DFT results

rhombohedral KNbO3 [R3m] by r²SCAN => wavenumber of the highest-lying longitudinal polar phonon 819 cm^-1
Zr2FeCo [Fm-3m] by r²SCAN => Zr 4d orbital occupancy per atom 3.2, occupied Zr 4d band centre relative to EF -2.23 eV, Fe 3d orbital occupancy per atom 6.9, occupied Fe 3d band centre relative to EF -1.56 eV, Co 3d orbital occupancy per atom 7.8, occupied Co 3d band centre relative to EF -2.24 eV
Sc2ZrTiAg8 [I4/mmm] by PBEsol+SOC => density of states within about 0.4 eV of the Fermi energy 0.489 states/eV per atom, largest on-site spin moment 0.678 Bohr magnetons, maximum absolute m_orb over all atomic sites 0.002 Bohr magnetons
K2LaC6S2 [P-3m1] by r²SCAN => E_form -0.84 eV per atom
cubic LaAlO3(110) grown on cubic GeTe(110) by r2SCAN+rVV10 => ideal work of separation (W_sep) 0.45 J/m2, closest atomic contact across the interface 1.99 angstrom, potential step due to the interface dipole -0.71 eV
LaAs2P3 [P21/m], electrons by HSE06+SOC => Seebeck coefficient at 900 K and a carrier concentration of 1e+19 cm⁻³ -24 uV/K, Seebeck coefficient at 900 K and a carrier concentration of 1e+20 cm⁻³ -132 uV/K, Seebeck coefficient at 900 K and a carrier concentration of 1e+21 cm⁻³ -78 uV/K
β-lanthanum pentaborate by r²SCAN => ⟨q_Bader⟩(La) 2.32 e, ⟨q_Bader⟩(B) 2.44 e, ⟨q_Bader⟩(O) -1.61 e
Ag2PbNpBr8 [P-1] by r2SCAN+rVV10 shifted to the HSE06 gap => calculated onset energy in excess of the band gap Eg 0.24 eV, threshold energy for direct absorption of 10 per micrometer 4.26 eV, linear absorption coefficient (direct transitions, 589 nm) 1.6 per μm, limiting efficiency of a 0.5-micrometre-thick solar cell based on the direct absorption spectrum 19.5 %
ZrSe3 on In2Se3-tet by r2SCAN+rVV10 with HSE06 band edges => ΔEc (ZrSe3 relative to In2Se3-tet) -0.565 eV
LaNiIn [P-62m] by r²SCAN => K0 77 GPa
ScNiIrSi3 [I4/mmm] by r²SCAN => Si 3p orbital occupancy per atom 2.9, occupied Si 3p band centre relative to EF -4.14 eV
In4GaAs4P [Imm2] by HSE => cell volume per atom 26.7 Å³ per atom